First-principles data

## KVCl6 (F-43m)
SevenNet-0 (machine-learned potential) results
unit cell volume (Z = 4): 984.4 Å³

## TaMoPt2Al4 (Pmmm)
r2SCAN results
cell volume V (Z = 1): 121.8 Å³

## magnesium metagermanate (MgGeO3) (C2/c)
optB88-vdW results
volume of the conventional unit cell: 491.6 Å³
number of formula units Z: 8

## Lu2CuSe3Cl (P3m1)
r2SCAN+rVV10 results
cell volume: 167.3 Å³
number of formula units Z: 1
volume per atom: 23.90 Å³

## rhombohedral barium titanate
vdW-DF-cx results
cell volume (hexagonal axes, 15 atoms): 192.9 Å³

## zinc-blende cadmium sulfide
PET-OMat-S (machine-learned potential) results
unit-cell volume: 209.2 Å³
number of atoms in the cell: 8
volume per atom: 26.15 Å³

## Na4AuB3O6 (Im-3m)
PBE results
unit-cell volume: 532.0 Å³
number of formula units Z: 2
volume per atom: 19.00 Å³

## germane (GeH4) (C2/c)
rev-vdW-DF2 results
remark: doubtful: two programs disagree under rev-vdW-DF2
conventional cell volume (20 atoms): 271.2 Å³